First-principles data

## InAl₃P₂Sb₂ (C2)
revPBE0 results
calculated smallest direct gap: 2.583 eV

## non-crystalline ZnO-In₂O₃-WO₃ (19.8 mol% In₂O₃ and 7.2 mol% WO₃, balance ZnO)
r2SCAN+rVV10 results
remark: a learned potential made the glass; this method failed its lab check; its conductivities tend to be low
Allen-Feldman thermal conductivity (600 K): 0.828 W/(m K)

## non-crystalline Zr₀.₃₃₃₃O₀.₆₆₆₇, W_Zr defect, site average
HSE06 results
remark: this method failed its lab check; a learned potential made the glass
effective correlation energy U (charge +1): 0.64 eV
effective correlation energy U (charge 0): 0.60 eV

## Cs₂HfS₃ (Cmcm)
r2SCAN+rVV10 shifted to the HSE06 gap results
refractive index at 589 nm (along a): 2.11
refractive index at 589 nm (along b): 2.14
refractive index at 589 nm (along c): 2.30

## ScNbZn₁₇ (R3m)
r²SCAN results
reflectance (450 nm): 57 %
reflectance (550 nm): 55 %
reflectance (633 nm): 56 %
reflectance (650 nm): 56 %

## Hf2ZrN2 (R3m)
r2SCAN-L results
reflectance at 589 nm: 50.25 %
refractive index at 589 nm: 2.746
extinction coefficient at 589 nm: 2.836
refractive index at 193 nm: 2.236
extinction coefficient at 193 nm: 2.009

## LaNiPdP₂ (P4/nmm)
r²SCAN results
interband ε2 (0.5 eV): 51
interband ε2 (0.75 eV): 36
interband ε2 (1 eV): 35
interband ε2 (1.25 eV): 21
interband ε2 (1.5 eV): 14
interband ε2 (2 eV): 16

## Cs₂BiBr₅ (Pnma)
r2SCAN+rVV10 results
field gradient Vzz (Cs): 3.55 ×10²¹ V/m²
field gradient's asymmetry (Cs): 0.87
quadrupole coupling size (Cs): 0.294 MHz
highest NQR line (Cs): 0.058 MHz
field gradient Vzz (Bi): 18.4 ×10²¹ V/m²
field gradient's asymmetry (Bi): 0.28

## Y8Au (P-62m)
PBEsol+SOC results
calculated band gap: 0.00 eV

## Y₈As₃PSe₃ (R3̄m)
r2SCAN+rVV10 results
bulk modulus: 77 GPa

## Mg₄ZnS₂Se₃ (Imm2)
r²SCAN results
lowest optical phonon at the zone centre (negative if imaginary): 52.68 cm⁻¹
mean electronic relative permittivity: 4.389
long-wavelength refractive index (mean over directions): 2.095

## ternary skutterudite Co₂Ge₃Te₃, As_Te defect, at (0.05, 0.6, 0.6), Wyckoff 18f, defect E_form minimized over allowed chemical potentials
r2SCAN with HSE06 band edges results
remark: further charges may be stable
formation energy with Fermi level in mid gap: 0.19 eV